{"formula": "Ta4Nb2W3 intermetallic", "sg": "I4/mmm", "xc": "r2SCAN", "total magnetic moment [μB per formula unit]": 0.00}
{"formula": "Sc4TiN4", "sg": "I4/m", "xc": "r2SCAN", "total magnetic moment [μB per formula unit]": 0.00}
{"formula": "strontium lutetium niobium oxide (Sr2LuNbO6)", "sg": "P21/c", "xc": "r2SCAN", "total magnetic moment [μB per formula unit]": 0.00}
{"formula": "Tl24CaHg7Br40", "sg": "I-4m2", "xc": "HSEsol", "total magnetic moment [μB per formula unit]": 0.00}
{"formula": "chalcopyrite ZnSiP2", "sg": "I-42d", "xc": "rev-vdW-DF2", "total magnetic moment [μB per formula unit]": 0.00}
{"formula": "cobalt rhodium zirconium sulfide (Co8Rh15ZrS32)", "sg": "Cm", "xc": "r2SCAN", "remark": "the magnetic order is undecided", "total magnetic moment [μB per formula unit]": 5.00}
{"formula": "potassium zinc vanadium fluoride (KZnVF7)", "sg": "Cmcm", "xc": "r2SCAN", "remark": "another spin order may be lower", "total magnetic moment [μB per formula unit]": 1.0}
{"formula": "W3As2O12", "sg": "P21/c", "xc": "HSE06", "total magnetic moment [μB per formula unit]": 0.00}